With r²SCAN with spin–orbit coupling, we obtain for C<sub>6</sub>H<sub>10</sub>Cl<sub>2</sub>N<sub>4</sub> in P2<sub>1</sub>/c a spin splitting ΔE<sub>VB</sub> of 0.00 meV, a spin-splitting coefficient α<sub>VB</sub> of 0.00 eV Å, a conduction-electron spin splitting of 0.00 meV and a CB spin-splitting coefficient α of 0.00 eV Å.

Calculations on Fr<sub>4</sub>SeS<sub>5</sub> in Cm with r2SCAN yield a computed E<sub>gap</sub> of 1.52 eV.

With r2SCAN, we obtain for HgGa2Se2Te2 in C2 a wavenumber of the lowest-lying optical phonon at the Brillouin zone centre (negative if imaginary) of 38.19 1/cm.

Calculations on RbMnP in P4/nmm with r²SCAN+rVV10 yield an avg. Bader vol. (Rb) of 27.7 Å3, an avg. Bader vol. (Mn) of 13.6 Å3 and an avg. Bader vol. (P) of 30.8 Å3.

Calculations on La3CP in Cmcm with PET-OMAD-S (machine-learned potential) yield a wavenumber of the lowest-lying optical phonon at the Brillouin zone centre (negative if imaginary) of 54.36 1/cm.

With r2SCAN, we obtain for Y6MgIn in P4/mmm an avg. Bader vol. (Y) of 26.8 Å3, an avg. Bader vol. (Mg) of 33.5 Å3 and an avg. Bader vol. (In) of 45.1 Å3.

With HSE06, we obtain for SmMgTl in P-62m an intrinsic Seebeck coefficient at 300 K of -13 μV K⁻¹, an intrinsic Seebeck coefficient at 600 K of -23 μV K⁻¹ and an intrinsic Seebeck coefficient at 900 K of -23 μV K⁻¹.

With a thermal average over PBEsol's bands (fitted to HSE06's), we obtain for K<sub>2</sub>AsS<sub>3</sub> in C2/m an electron conductivity effective mass of 1.17 m_e.

With r²SCAN+rVV10, we obtain for Tl2GeIBrCl2 in I4mm a Tl 6s orbital occupancy per atom of 2.0, an occupied Tl 6s band center relative to the valence band maximum of -5.05 eV, a Tl 6p orbital occupancy per atom of 0.8, a Ge 4s orbital occupancy per atom of 1.9, an occupied Ge 4s band center relative to the valence band maximum of -6.92 eV and a Ge 4p orbital occupancy per atom of 1.7.

With r²SCAN+SOC, we obtain for LuPdAl in Pnma (+1.5% uniaxial strain along [001]) a computed E<sub>gap</sub> of 0.00 eV.

Calculations on In<sub>3</sub>Sn in C2/m with r2SCAN yield a hyperbolic window width of 0.00 eV and an average interband contribution to Im(ε) in the 800–2500 nm range of 62.

Calculations on the cubic AgBr (100)/rhombohedral InSe (0001) interface, coincidence cell 2 with r²SCAN+rVV10 yield a work of separation of 0.307 J/m², a closest atomic contact across the interface of 3.15 Å and an interface dipole Δ of 0.751 eV.

Calculations on ZnScAlS<sub>4</sub> in Imma (at 300 K) with r2SCAN yield a κ<sub>L</sub> along a in a single 100 nm grain of 4.0 W/(m·K), a κ<sub>L</sub> along b in a single 100 nm grain of 3.9 W/(m·K) and a lattice thermal conductivity along the c axis within a single 100 nm grain of 3.6 W/(m·K).

Calculations on the orthorhombic Si<sub>2</sub>CN<sub>4</sub> (100)/cubic Ca<sub>3</sub>BiN (110) interface with r²SCAN+rVV10 yield a work of separation of 1.90 J/m², a closest atomic contact across the interface of 1.70 Å and an interface dipole Δ of 2.81 eV.

With HSE06 with spin–orbit coupling, we obtain for electrons in As2Se3 in R-3m a thermopower at 300 K for a doping level of 1e+18 cm⁻³ of -294 μV K⁻¹, a thermopower at 300 K for a doping level of 1e+19 cm⁻³ of -148 μV K⁻¹, a thermopower at 300 K for a doping level of 1e+20 cm⁻³ of -90 μV K⁻¹ and a thermopower at 300 K for a doping level of 1e+21 cm⁻³ of -50 μV K⁻¹.

Calculations on BaSr<sub>2</sub>Zn in P4mm with r2SCAN yield a ΔH<sub>f</sub> of -0.09 eV per atom.